First-principles data

Calculations on La3Mg3IrIn2 (space group No. 189) with r2SCAN yield an occupation n_5s per In atom of 1.3, an occupied In 5s band centre relative to EF of -5.24 eV, an occupation n_5p per In atom of 2.7 and an occupied In 5p band centre relative to EF of -1.15 eV.

Calculations on Y3RhCu2 (space group P-3m1) with r2SCAN yield an occupation n_4d per Y atom of 2.2, an occupied Y 4d band centre relative to EF of -2.12 eV, an occupation n_4d per Rh atom of 8.4, an occupied Rh 4d band centre relative to EF of -2.39 eV, an occupation n_3d per Cu atom of 9.7 and an occupied Cu 3d band centre relative to EF of -3.16 eV.

Calculations on PtAuBi4 (space group No. 14) with r2SCAN+rVV10 yield an occupation n_5d per Pt atom of 9.0, an occupied Pt 5d band centre relative to EF of -3.57 eV, an occupation n_5d per Au atom of 9.6, an occupied Au 5d band centre relative to EF of -5.11 eV, an occupation n_6s per Bi atom of 1.9 and an occupied Bi 6s band centre relative to EF of -11.04 eV.

Calculations on C18H26CuN4O8S2 (space group No. 2) with r2SCAN+rVV10 yield an occupation n_2p per N atom of 3.5, an occupied N 2p band center relative to the valence band maximum of -5.87 eV, an occupation n_1s per H atom of 0.6, an occupied H 1s band center relative to the valence band maximum of -6.15 eV, an occupation n_3d per Cu atom of 9.3 and an occupied Cu 3d band center relative to the valence band maximum of -2.00 eV.

With r2SCAN, we obtain for LaCuSi3 (space group I4mm) an occupation n_3p per Si atom of 2.8 and an occupied Si 3p band centre relative to EF of -4.11 eV.

Calculations on ordered RbI0.375Br0.125Cl0.5 (space group No. 166) with r2SCAN+rVV10 yield an occupation n_3p per Cl atom of 5.8 and an occupied Cl 3p band center relative to the valence band maximum of -1.44 eV.

Calculations on Sr2Ni3N2 (space group No. 64) with r2SCAN yield an occupation n_3d per Ni atom of 8.7, an occupied Ni 3d band centre relative to EF of -1.97 eV, an occupation n_2p per N atom of 4.5 and an occupied N 2p band centre relative to EF of -4.75 eV.

With r2SCAN, we obtain for ScRuGa (space group No. 189) an occupation n_4p per Ga atom of 2.1 and an occupied Ga 4p band centre relative to EF of -2.99 eV.

Calculations on Cu5AgZn6 (space group No. 65) with r2SCAN yield an occupation n_3d per Cu atom of 9.8, an occupied Cu 3d band centre relative to EF of -3.35 eV, an occupation n_4d per Ag atom of 9.8, an occupied Ag 4d band centre relative to EF of -5.71 eV, an occupation n_3d per Zn atom of 10 and an occupied Zn 3d band centre relative to EF of -7.78 eV.

With r2SCAN+U, we obtain for BiCoSeO6 (space group P-31c) an occupation n_6s per Bi atom of 1.8, an occupied Bi 6s band center relative to the valence band maximum of -8.18 eV, an occupation n_6p per Bi atom of 1.1, an occupied Bi 6p band center relative to the valence band maximum of -4.59 eV, an occupation n_3d per Co atom of 7.1 and an occupied Co 3d band center relative to the valence band maximum of -2.24 eV.

Calculations on Sr2GeSe3 (space group No. 15) with r2SCAN+rVV10 yield an occupation n_4s per Ge atom of 1.9, an occupied Ge 4s band center relative to the valence band maximum of -6.15 eV, an occupation n_4p per Ge atom of 1.9, an occupation n_4p per Se atom of 5.1 and an occupied Se 4p band center relative to the valence band maximum of -1.68 eV.

With r2SCAN+rVV10, we obtain for C20H20I3N4O2Re (space group No. 2) an occupation n_2p per C atom of 2.9, an occupied C 2p band center relative to the valence band maximum of -5.77 eV, an occupation n_2p per O atom of 4.7, an occupied O 2p band center relative to the valence band maximum of -3.00 eV, an occupation n_5p per I atom of 5.2 and an occupied I 5p band center relative to the valence band maximum of -1.48 eV.